Simulation summary

Tl<sub>2</sub>SrTe<sub>2</sub> in #166; r²SCAN+rVV10; unit-cell volume (hexagonal axes) 540.5 Å³; number of atoms in the cell 15; volume per atom 36.03 Å³
Ni<sub>10</sub>Bi<sub>11</sub> in #12; r²SCAN+rVV10; unit-cell volume 959.3 Å³; number of atoms in the cell 42
Au2Hf2MnF14 in C2/m; PBE+U; unit-cell volume 597.7 Å³; number of atoms in the cell 38
FeCrTe<sub>5</sub> in #58; r²SCAN+rVV10; unit-cell volume 690.8 Å³; number of formula units Z 4
KRhGeS<sub>4</sub> in #74; WC; unit-cell volume 585.3 Å³; number of atoms in the cell 28; volume per atom 20.90 Å³
AlB2-type titanium diboride; r²SCAN+D3(BJ)-ATM; unit-cell volume (Z = 1) 25.32 Å³
SbInSe<sub>2</sub>Te in #8; r²SCAN+D3(BJ); unit-cell volume 566.9 Å³; number of atoms in the cell 20
Na2InBiCl6 in R3; DFT-LDA; unit-cell volume (hexagonal axes, 30 atoms) 776.8 Å³; volume per atom 25.89 Å³
Hf2TiNiSi4 in Pm; MACE-MPA-0 (machine-learned potential); unit-cell volume 121.7 Å³; number of formula units Z 1
K<sub>5</sub>Sr<sub>2</sub>O<sub>2</sub> in #63; r²SCAN; unit-cell volume 3606 Å³; number of formula units Z 8
TaWS<sub>2</sub>Se<sub>2</sub> in #156; optB88-vdW; unit-cell volume (Z = 1) 124.0 Å³
rock-salt carborundum in #225; DFT-LDA; unit-cell volume (8 atoms) 63.88 Å³
NaCl-type thorium nitride; r²SCAN+rVV10; unit-cell volume (Z = 4) 137.4 Å³
CoBe<sub>2</sub> in #191; r²SCAN; unit-cell volume (3 atoms) 25.53 Å³
La<sub>8</sub>P<sub>4</sub>Se<sub>3</sub> in #12; HSEsol; unit-cell volume (Z = 2) 859.2 Å³
Zr<sub>4</sub>MoCu<sub>3</sub> in #123; r²SCAN; unit-cell volume (Z = 1) 141.8 Å³
TaNbVW in #216; HSE; unit-cell volume (Z = 4) 257.3 Å³
Na<sub>4</sub>Fe<sub>2</sub>ZnP<sub>4</sub> in #121; r²SCAN; unit-cell volume 416.5 Å³; number of atoms in the cell 22
Ge<sub>5</sub>Sn in #189; GFN1-xTB (tight binding); unit-cell volume 304.3 Å³; number of formula units Z 2; volume per atom 25.35 Å³
double perovskite barium zinc tungstate; r²SCAN+U; unit-cell volume (Z = 4) 537.2 Å³
MnAu<sub>6</sub>Ga in #12; r²SCAN; unit-cell volume 274.7 Å³; number of formula units Z 2; volume per atom 17.17 Å³
Cs<sub>2</sub>CaSnBr<sub>6</sub> in #14; HSEsol; unit-cell volume 738.2 Å³; number of formula units Z 2
CSi<sub>9</sub> in #160; GFN1-xTB (tight binding); unit-cell volume (hexagonal axes, 30 atoms) 593.9 Å³
CdBe5Se6 in P21; HSE; unit-cell volume 450.2 Å³; number of formula units Z 2
InGaN2 in Pmc21; GFN1-xTB (tight binding); unit-cell volume 119.0 Å³; number of formula units Z 2; volume per atom 14.87 Å³
ZnInGaSe<sub>3</sub>Te in #1; PBEsol+U; unit-cell volume 186.5 Å³; number of atoms in the cell 7
BaTlBi in #156; r²SCAN+rVV10; unit-cell volume (Z = 1) 112.3 Å³
BP in R-3m; r²SCAN; unit-cell volume (hexagonal axes, 12 atoms) 140.6 Å³; volume per atom 11.72 Å³
hexagonal Sc3In in P63/mmc; r²SCAN0; unit-cell volume 184.7 Å³; number of formula units Z 2
Mg<sub>2</sub>Y<sub>3</sub>Al in #164; GGA-PBEsol; unit-cell volume 150.1 Å³; number of atoms in the cell 6
AgInB<sub>4</sub>C<sub>4</sub> in #10; PET-MAD-S 1.6 (machine-learned potential); unit-cell volume 107.8 Å³; number of formula units Z 1
KLiCdSe2 in I-4m2; PET-OMAD-S (machine-learned potential); unit-cell volume (Z = 2) 250.7 Å³